DFT results

When hexagonal La3FeGaS7 [No. 173] is calculated with r2SCAN, the specific heat capacity at constant volume cV (T = 298 K) is 0.361 J/g·K.
We ran MACE-MPA-0 (a learned potential that was trained on PBE), at its own relaxed structure and not DFT's on Heusler Ru2HfSn and found that its V/N is 16 A^3/atom.